DFT results

Formula	Symmetry	Functional	Result
Zn₂SnPbTe₄	#82	HSE12+SOC	unit-cell volume 586.9 Å³; number of formula units Z 2; volume per atom 36.68 Å³
BiAu₂Na₄Sb	#38	r2SCAN+rVV10	unit-cell volume 409.6 Å³; number of atoms in the cell 16
ReSr₂LiN₄	#11	r²SCAN	unit-cell volume (16 atoms) 238.2 Å³; volume per atom 14.89 Å³
WNbRbO₆	#74	GGA-PBEsol	unit-cell volume (Z = 4) 556.8 Å³
SrTa2O6	Pnma	r2SCAN+rVV10	unit-cell volume (Z = 4) 469.4 Å³
AlCuRu₂	#123	r²SCAN	unit-cell volume (4 atoms) 51.50 Å³
ordered SiTe₀.₅S₁.₅	#5	PET-MAD-S 1.6+D3(BJ) (machine-learned potential)	unit-cell volume 296.2 Å³; number of atoms in the cell 12
BiAgTe₂	#156	rev-vdW-DF2	unit-cell volume 131.8 Å³; number of atoms in the cell 4; volume per atom 32.94 Å³
ordered Mo₀.₅W₀.₅SeTe	#187	r2SCAN+rVV10	unit-cell volume 138.2 Å³; number of atoms in the cell 6
TiZr₂Zn₃N₆	#12	r2SCAN+SOC	unit-cell volume 268.9 Å³; number of atoms in the cell 24; volume per atom 11.21 Å³
Mo2SeTe3	P3m1	rev-vdW-DF2	unit-cell volume 144.3 Å³; number of formula units Z 1; volume per atom 24.04 Å³
β-TeO₃	-	PET-OMat-S (machine-learned potential)	unit-cell volume (hexagonal axes) 291.7 Å³; number of atoms in the cell 24; volume per atom 12.16 Å³
Ni₂FeLa₆	#14	r²SCAN	unit-cell volume 518.2 Å³; number of formula units Z 2
DyNi3As2	C2/m	r²SCAN	unit-cell volume 526.3 Å³; number of atoms in the cell 36
Ba3WS6	Fm-3m	GGA-PBEsol	unit-cell volume (40 atoms) 1122 Å³
PtNi₂Fe	#123	r²SCAN	unit-cell volume 48.96 Å³; number of formula units Z 1; volume per atom 12.24 Å³